DFT results

* Cu2InBS4 (space group I-4): DD-r2SCANH with spin-orbit coupling offset of the lowest direct gap above the band gap computed with DD-r²SCANH 0.00 eV
* ZnGa2S4 (space group P-42m): DD-r2SCANH with spin-orbit coupling offset of the lowest direct gap above the band gap computed with DD-r²SCANH 0.00 eV
* Zn4B6O13 (space group I-43m, no. 217): DD-r2SCANH with spin-orbit coupling offset of the lowest direct gap above the band gap computed with DD-r²SCANH 0.18 eV
* trirutile Al2TeO6: DD-r2SCANH with spin-orbit coupling offset of the lowest direct gap above the band gap computed with DD-r²SCANH 0.00 eV
* Al2LiTe3I (space group Cm, no. 8): DD-r2SCANH with spin-orbit coupling offset of the lowest direct gap above the band gap computed with DD-r²SCANH 0.07 eV
* MgBeSe2 (space group I-42d): DD-r2SCANH with spin-orbit coupling offset of the lowest direct gap above the band gap computed with DD-r²SCANH 0.00 eV
* Aurivillius-phase barium bismuth niobate: DD-r2SCANH with spin-orbit coupling offset of the lowest direct gap above the band gap computed with DD-r²SCANH 0.32 eV
* Ga4ZnAs4S (space group R3m, no. 160): DD-r2SCANH with spin-orbit coupling offset of the lowest direct gap above the band gap computed with DD-r²SCANH 0.00 eV